DFT results

| Compound | Space group | Method | Volume of the conventional unit cell [Å³] | Number of atoms in the cell |
|---|---|---|---|---|
| HfTi₄N₅ | I4/mmm | PET-MAD-S 1.6 (machine-learned potential) | 200.9 | 20 |